Calculated properties

r2SCAN predicts that tetragonal CrFe8 (I4/mmm) has a d ln μ/d ln V of the magnetic moment μ of 0.80 and a bulk modulus of elasticity of 163 GPa. PBEsol gives monoclinic Ca3LaPd2Zn4 (C2) a longitudinal acoustic velocity (polycrystalline average) of 3.990 km s⁻¹, a transverse wave speed c_T in a polycrystalline solid of 2.067 km s⁻¹ and a Debye temperature from elastic constants of 248.0 K.